Calculated properties

r²SCAN gives Co3Ni2 (C2/m) (remark: another spin order may be lower) a magnetic moment of 6.81 μB/formula unit.